Computed values

We ran DFT (r2SCAN) on rhombohedral Cd2Co3O8 in R-3m, #166 (remark: the magnetic order is undecided) and found that its maximum atomic magnetic moment μ_max is 0.76 μ_B, its magnetization is 0.25 T and its ferromagnetic stabilization energy relative to the lowest competing magnetic order is 0.5 meV per magnetic atom. We ran DFT (r2SCAN) on Ag3Zn4Fe3S10 in Pmm2 and found that its maximum atomic magnetic moment μ_max is 3.40 μ_B, its magnetization is 0.00 T, its unsigned degree of spin polarisation at E_F is 0.0 % and its ferromagnetic stabilization energy relative to the lowest competing magnetic order is -359 meV per magnetic atom. We ran r2SCAN+U+rVV10 on monoclinic Co3CrI8 in C2/m, #12 and found that its maximum atomic magnetic moment μ_max is 3.72 μ_B, its magnetization is 0.00 T and its ferromagnetic stabilization energy relative to the lowest competing magnetic order is -9.3 meV per magnetic atom. We ran DFT (r2SCAN) on tetragonal Mn2Be2Al in I4/mmm, #139 and found that its maximum atomic magnetic moment μ_max is 3.35 μ_B, its magnetization is 0.00 T, its unsigned degree of spin polarisation at E_F is 0.0 % and its ferromagnetic stabilization energy relative to the lowest competing magnetic order is -141 meV per magnetic atom. We ran r2SCAN+rVV10 on orthorhombic ThZnGa in Immm, #71 and found that its maximum atomic magnetic moment μ_max is 0.08 μ_B, its magnetization is 0.05 T and its unsigned degree of spin polarisation at E_F is 12 %. We ran DFT (r2SCAN) on Ti2BC in C2/m (remark: the magnetic order is undecided) and found that its maximum atomic magnetic moment μ_max is 0.18 μ_B, its magnetization is 0.00 T, its unsigned degree of spin polarisation at E_F is 0.0 % and its ferromagnetic stabilization energy relative to the lowest competing magnetic order is -1.9 meV per magnetic atom. We ran r2SCAN+rVV10 on orthorhombic MnVI4 in Imma, #74 and found that its maximum atomic magnetic moment μ_max is 4.54 μ_B, its magnetization is 0.00 T and its ferromagnetic stabilization energy relative to the lowest competing magnetic order is -8 meV per magnetic atom. When Rb3Co2O5 in C2/m is calculated with r2SCAN+U, the maximum atomic magnetic moment μ_max is 2.85 μ_B, the magnetization is 0.00 T and the ferromagnetic stabilization energy relative to the lowest competing magnetic order is -314 meV per magnetic atom. We ran DFT (r2SCAN) on orthorhombic HfMnAs in Pnma, #62 and found that its maximum atomic magnetic moment μ_max is 2.92 μ_B, its magnetization is 0.00 T, its unsigned degree of spin polarisation at E_F is 0.0 % and its ferromagnetic stabilization energy relative to the lowest competing magnetic order is -14.6 meV per magnetic atom. We ran r2SCAN+rVV10 on tetragonal MnThO in P4/nmm, #129 and found that its maximum atomic magnetic moment μ_max is 4.29 μ_B, its magnetization is 0.00 T, its unsigned degree of spin polarisation at E_F is 0.0 % and its ferromagnetic stabilization energy relative to the lowest competing magnetic order is -49.9 meV per magnetic atom. When L12 Co3Pd is calculated with DFT (r2SCAN), the maximum atomic magnetic moment μ_max is 2.08 μ_B, the magnetization is 1.48 T, the unsigned degree of spin polarisation at E_F is 62 % and the ferromagnetic stabilization energy relative to the lowest competing magnetic order is 175 meV per magnetic atom. We ran DFT (r2SCAN) on V2Ni3P3 in Amm2 and found that its maximum atomic magnetic moment μ_max is 0.99 μ_B, its magnetization is 0.00 T, its unsigned degree of spin polarisation at E_F is 0.0 % and its ferromagnetic stabilization energy relative to the lowest competing magnetic order is -52 meV per magnetic atom. When orthorhombic Rb4CoO2F3 in Cmmm, #65 is calculated with DFT (r2SCAN), the maximum atomic magnetic moment μ_max is 2.70 μ_B, the magnetization is 0.00 T and the ferromagnetic stabilization energy relative to the lowest competing magnetic order is -3 meV per magnetic atom. We ran r2SCAN+rVV10 on RbV2HSe2 in P4/mmm and found that its maximum atomic magnetic moment μ_max is 1.71 μ_B, its magnetization is 0.00 T and its ferromagnetic stabilization energy relative to the lowest competing magnetic order is -384 meV per magnetic atom. We ran r2SCAN+rVV10 on CdCr(BF4)2 in P-1 and found that its maximum atomic magnetic moment μ_max is 2.85 μ_B, its magnetization is 0.00 T and its ferromagnetic stabilization energy relative to the lowest competing magnetic order is -178.3 meV per magnetic atom. When rhombohedral VMo3O6 in R3, #146 is calculated with DFT (r2SCAN), the maximum atomic magnetic moment μ_max is 1.36 μ_B, the magnetization is 0.00 T, the unsigned degree of spin polarisation at E_F is 0.0 % and the ferromagnetic stabilization energy relative to the lowest competing magnetic order is -361 meV per magnetic atom. We ran DFT (r2SCAN) on hexagonal VCrP in P-62m, #189 and found that its maximum atomic magnetic moment μ_max is 0.51 μ_B, its magnetization is 0.08 T, its unsigned degree of spin polarisation at E_F is 37 % and its ferromagnetic stabilization energy relative to the lowest competing magnetic order is -1 meV per magnetic atom. When orthorhombic CsAlVF6 in Imma, #74 is calculated with DFT-PBE, the maximum atomic magnetic moment μ_max is 2.24 μ_B, the magnetization is 0.25 T and the ferromagnetic stabilization energy relative to the lowest competing magnetic order is 0.0 meV per magnetic atom. We ran r2SCAN+rVV10 on hexagonal GdTh2OsSb2 in P6_3/mmc, #194 and found that its maximum atomic magnetic moment μ_max is 7.13 μ_B, its magnetization is 0.52 T, its unsigned degree of spin polarisation at E_F is 15 % and its ferromagnetic stabilization energy relative to the lowest competing magnetic order is 12 meV per magnetic atom. We ran r2SCAN+rVV10 on monoclinic Eu(OH)2I in P2_1/m, #11 (remark: the magnetic order is undecided) and found that its maximum atomic magnetic moment μ_max is 6.17 μ_B, its magnetization is 0.81 T, its unsigned degree of spin polarisation at E_F is 77 % and its ferromagnetic stabilization energy relative to the lowest competing magnetic order is 1 meV per magnetic atom. When schreibersite (Fe2NiP) is calculated with DFT (r2SCAN), the maximum atomic magnetic moment μ_max is 2.66 μ_B, the magnetization is 1.27 T, the unsigned degree of spin polarisation at E_F is 38 % and the ferromagnetic stabilization energy relative to the lowest competing magnetic order is 62 meV per magnetic atom. We ran DFT (r2SCAN) on orthorhombic Na2GdO2(O2) in Pmmm, #47 (remark: the magnetic order is undecided) and found that its maximum atomic magnetic moment μ_max is 6.84 μ_B, its magnetization is 0.69 T, its unsigned degree of spin polarisation at E_F is 100 % and its ferromagnetic stabilization energy relative to the lowest competing magnetic order is 0.0 meV per magnetic atom. We ran DFT (r2SCAN) on tetragonal Co3Pt4In in P4/mmm, #123 and found that its maximum atomic magnetic moment μ_max is 2.26 μ_B, its magnetization is 0.73 T, its unsigned degree of spin polarisation at E_F is 45 % and its ferromagnetic stabilization energy relative to the lowest competing magnetic order is 53 meV per magnetic atom. We ran DFT (r2SCAN) on CaO6 in I41/amd and found that its maximum atomic magnetic moment μ_max is 0.31 μ_B, its magnetization is 0.00 T and its ferromagnetic stabilization energy relative to the lowest competing magnetic order is -4 meV per magnetic atom.